Task: estimate the r²SCAN result for CaPtSn (space group Pnma).
Answer: unit cell volume 268.6 Å³ and number of formula units Z 4

Task: estimate the r²SCAN result for Mo7W5 (space group P2/m).
Answer: unit cell volume 189.7 Å³ and number of atoms in the cell 12

Q: What does r2SCAN+rVV10 give for Zr2MnRb2Se6 (space group C2/m)?
A: The unit cell volume (Z = 2) is 634.3 Å³.

Q: What does MACE-MPA-0+D3(BJ) (machine-learned potential) give for NbTaLiNaS6 (space group R3)?
A: The unit cell volume (hexagonal axes, 30 atoms) is 595.2 Å³.

Task: estimate the DFT-LDA result for Zn5S3Se2 (space group R3m).
Answer: unit cell volume (hexagonal axes) 595.9 Å³ and number of formula units Z 3

Q: What does GGA-PBEsol give for FeOsSrSe6 (space group P-31m) (remark: not the ground state)?
A: The unit cell volume (18 atoms) is 394.5 Å³.

Q: What does rVV10 give for Al2In2Te5S (space group Cm)?
A: The unit cell volume (20 atoms) is 645.5 Å³.

Q: What does GGA-PBE give for BTaC2 (space group P3m1)?
A: The unit cell volume (8 atoms) is 82.93 Å³.